Computed values

Compound & Symmetry & Functional & Result \\
\hline
B4 ZnO & - & PET-OMat-S (machine-learned potential) & unit cell volume (4 atoms) 49.64 Å³ \\
LaAlI & P-3m1, trigonal & vdW-DF-cx & conventional cell volume (Z = 2) 196.9 Å³ \\
rock-salt NbC & - & LDA & unit cell volume 86.14 Å³; number of atoms in the cell 8 \\
BaPbHf2O6 & Pmm2 & MACE-MPA-0 (machine-learned potential) & volume of the conventional unit cell 147.6 Å³; number of formula units Z 1 \\
YOF & C2/c, monoclinic & r²SCAN & unit cell volume 1618 Å³; number of atoms in the cell 120 \\
LuTi2Ni4Pd5 & P4/mmm, tetragonal & r²SCAN & unit-cell volume 167.0 Å³; number of atoms in the cell 12 \\
Ga2Ti7O6 & C2/m, monoclinic & r²SCAN & unit cell volume (30 atoms) 354.6 Å³ \\
orthorhombic BaZn2As2 & - & B3LYP & volume of the conventional unit cell 494.8 Å³; number of atoms in the cell 20 \\
Zr2TaHfN4 & P-6m2 & MACE-MPA-0 (machine-learned potential) & cell volume V 93.00 Å³; number of atoms in the cell 8; volume per atom 11.63 Å³ \\
LaMn2Si2 & I4/mmm, tetragonal & CHGNet 0.3.0 (machine-learned potential) & cell volume V (Z = 2) 170.1 Å³ \\
Pb6STe5 & C2/m, monoclinic & PET-OMat-S (machine-learned potential) & unit cell volume (24 atoms) 815.0 Å³ \\
SiGe & P63mc, hexagonal & GGA-PBEsol & conventional cell volume 169.7 Å³; number of formula units Z 4 \\
PdPt4Ni3 & I4/mmm, tetragonal & EAM (force field) & unit cell volume 211.4 Å³; number of atoms in the cell 16; volume per atom 13.21 Å³ \\
SrSn5Te6 & C2/m, monoclinic & GGA-PBEsol & unit-cell volume 772.6 Å³; number of formula units Z 2; volume per atom 32.19 Å³ \\
ZrNb3Zn & P4mm, tetragonal & GGA-PBEsol & unit cell volume 176.8 Å³; number of atoms in the cell 10; volume per atom 17.68 Å³ \\
Si5C & P-6m2, hexagonal & GGA-PBEsol & unit-cell volume 197.9 Å³; number of atoms in the cell 12 \\
Dy3Mn7BC & P63/mmc, hexagonal & GGA-PBE & volume of the unit cell 342.0 Å³; number of formula units Z 2; volume per atom 14.25 Å³ \\
C12H14N4O6Zn & P-1, triclinic & PET-OMAD-S+D3(BJ) (machine-learned potential) & unit cell volume (37 atoms) 340.9 Å³ \\
Zr3SSe5 & P3m1, trigonal & HSE06+D3(BJ) & cell volume V 210.2 Å³; number of formula units Z 1; volume per atom 23.36 Å³ \\
Sc3SbTe3 & I4132 & r²SCAN & cell volume V 1623 Å³; number of atoms in the cell 56 \\
RuCo5 & P2/m & PET-OMat-S (machine-learned potential) & conventional cell volume (Z = 1) 68.62 Å³; volume per atom 11.44 Å³ \\
KLiGeF6 & P312, trigonal & HSEsol & cell volume (9 atoms) 127.6 Å³ \\
SrPt3Ga2 & P6/mmm, hexagonal & r²SCAN & volume of the unit cell 110.2 Å³; number of atoms in the cell 6; volume per atom 18.36 Å³ \\
SbNOF6 & Pa-3, cubic & r2SCAN+rVV10 & volume of the unit cell (Z = 8) 964.1 Å³ \\
GdRh2BeSi & I4mm & r²SCAN & unit cell volume (Z = 2) 157.3 Å³ \\
cubic SrSnO3 & Pm-3m, cubic & rigid-ion Morse (force field) & cell volume (5 atoms) 67.32 Å³ \\
NaGdGeO4 & Pnma & r2SCAN+rVV10 & cell volume V (Z = 4) 394.0 Å³ \\
In2Al3As3Bi2 & R3m & r²SCAN & volume of the conventional unit cell (hexagonal axes, Z = 3) 855.6 Å³ \\
SrCaY4Ag4Au2 & Imm2 & r2SCAN+SOC & unit cell volume 586.5 Å³; number of atoms in the cell 24 \\
YZrAl4 & F-43m, cubic & AM05 & unit cell volume 444.7 Å³; number of formula units Z 4 \\
Sc4GaTe & P4/nmm, tetragonal & r2SCAN+rVV10 & conventional cell volume 262.3 Å³; number of atoms in the cell 12 \\
Tl2PdAs4Se6S2 & P-1, triclinic & r2SCAN+rVV10 & cell volume V (Z = 1) 391.6 Å³ \\